Simulation summary

In2AlNAs2 [I-4m2, No. 119] by SCAN (remark: doubtful: it includes the strain energy of another functional's geometry) -> formation energy -0.20 eV per atom
CsCl-type LiPd [Pm-3m, No. 221] by DFT-r2SCAN -> formation energy -0.39 eV per atom
NiCuSn [I4mm, No. 107] by DFT-PBEsol -> formation energy -0.05 eV per atom
Y2PdH2 [I4/mmm] by DFT-r2SCAN -> formation energy -0.80 eV per atom
Ag2InGaTe4 [I-4, No. 82] by r2SCAN+rVV10 -> formation energy -0.31 eV per atom
Sc4Ag3Rh [Im-3m] by PET-OMAD-S (machine-learned potential) -> formation energy -0.45 eV per atom
Mo2CAl [P-6m2] by DFT-PBE -> formation energy -0.11 eV per atom
K2(NO3)(N3) [Amm2, No. 38] by DFT-r2SCAN -> formation energy -0.63 eV per atom
TiW2B4 [Immm, No. 71] by DFT-PBEsol -> formation energy -0.72 eV per atom
NaLuTe2 [R-3m, No. 166] by r2SCAN+rVV10 -> formation energy -1.49 eV per atom
Y4P3Se [Pm-3m, No. 221] by DFT-r2SCAN -> formation energy -1.97 eV per atom
Pt2Si (diplatinum silicide) [Fm-3m, No. 225] by DFT-r2SCAN -> formation energy -0.76 eV per atom [experimental value: Pt2Si (I4/mmm): formation enthalpy = -213.4 kJ/mol]
Nb3S7 [P-3, No. 147] by DFT-r2SCAN -> formation energy -1.03 eV per atom
HfO2 (hafnia) [P63/mmc, No. 194] by DFT-r2SCAN -> formation energy -3.15 eV per atom [experimental value: HfO2 (monoclinic, P21/c): formation enthalpy = -1113 kJ/mol, or -3.8457 eV/atom (298 K)]
L21 Ni2ZrIn by DFT-r2SCAN -> formation energy -0.44 eV per atom
KScCr2O8 [C2/m, No. 12] by DFT-r2SCAN -> formation energy -2.37 eV per atom